* FeNi2O6Sb (R3): HSE06 unit cell volume (hexagonal axes, Z = 3) 312.0 Å³, volume per atom 10.40 Å³
* Pb2V (P6_222): HSE06 (remark: not the ground state) unit cell volume 231.7 Å³, number of formula units Z 3, volume per atom 25.74 Å³
* Nb5TlPb2Te2 (P4/mmm): rev-vdW-DF2 unit cell volume (Z = 1) 236.3 Å³, volume per atom 23.63 Å³
* Nd4SbTe3 (Pm-3m): r2SCAN+rVV10 unit cell volume (8 atoms) 255.4 Å³
* Re2Te8VW (Imm2): rev-vdW-DF2 unit cell volume 604.4 Å³, number of formula units Z 2, volume per atom 25.18 Å³
* In2AlSb3 (Cmc21): PET-OMAD-S (machine-learned potential) unit cell volume (Z = 4) 781.8 Å³
* NiRu7 (Fm-3m): SevenNet-0 (machine-learned potential) unit cell volume (Z = 4) 437.8 Å³
* Cu4ScYZr6 (I4mm): r2SCAN unit cell volume 477.2 Å³, number of atoms in the cell 24
* Cu2Ge2Li5 (P-3m1): PBE unit cell volume 125.5 Å³, number of atoms in the cell 9
* FePdSi (Pnma): r2SCAN unit cell volume 156.4 Å³, number of atoms in the cell 12
* GdS2 (P21/c): r2SCAN+rVV10 unit cell volume (Z = 4) 245.4 Å³
* GeHf2O8Sn (Cm): PBEsol unit cell volume 323.6 Å³, number of atoms in the cell 24
* Pb3Se2Te (C2/c): GFN1-xTB (tight binding) unit cell volume 653.4 Å³, number of atoms in the cell 24, volume per atom 27.22 Å³
* GeO2 (I4_1/amd): SevenNet-l3i5 (machine-learned potential) unit cell volume (12 atoms) 130.4 Å³
* α-SeSn (Pnma): LDA unit cell volume (8 atoms) 202.2 Å³
* CoAuCuSn3 (P-3m1): PBEsol unit cell volume 225.4 Å³, number of formula units Z 2
* BrCl2Cs3 (Cmcm): PBEsol unit cell volume (24 atoms) 1024 Å³
* Sr2SnSbS5 (Cmc21): r2SCAN+rVV10 unit cell volume (Z = 4) 904.7 Å³
* CdSn4Te (P-3m1): PBEsol unit cell volume (Z = 2) 419.3 Å³
* Pb3HgSnTe5 (R3m): PBEsol unit cell volume (hexagonal axes) 947.3 Å³, number of atoms in the cell 30, volume per atom 31.58 Å³
* BIr2La (Cmcm): r2SCAN unit cell volume (16 atoms) 266.2 Å³
* AlGaInN3 (P2_1): PBEsol unit cell volume (Z = 2) 146.7 Å³
* CaS3Sn2 (I4/mmm): LDA unit cell volume 271.9 Å³, number of formula units Z 2
* 2H-MoTe2: rev-vdW-DF2 unit cell volume 152.1 Å³, number of atoms in the cell 6, volume per atom 25.35 Å³
* Rb4Sr2ZrNbO7N (Pc): r2SCAN+rVV10 unit cell volume 540.5 Å³, number of formula units Z 2, volume per atom 16.89 Å³
* Mo3Pt2N (P4132): PBEsol unit cell volume (Z = 4) 316.5 Å³, volume per atom 13.19 Å³
* C40 NbSi2: PBEsol unit cell volume (Z = 3) 129.3 Å³, volume per atom 14.37 Å³
* Al5BaZn2 (Immm): PET-OMAD-S (machine-learned potential) unit cell volume 314.1 Å³, number of atoms in the cell 16
* Co3Mn8Nb (P3m1): HSE12s (remark: doubtful: the cell isn't fully relaxed) unit cell volume (Z = 1) 203.2 Å³
* O2U (Fm-3m): PBEsol unit cell volume (12 atoms) 153.2 Å³
* B2 CuPd (Pm-3m): LDA unit cell volume (Z = 1) 25.26 Å³, volume per atom 12.63 Å³
* HfN8V6Zr (Fmmm): r2SCAN unit cell volume 613.1 Å³, number of formula units Z 4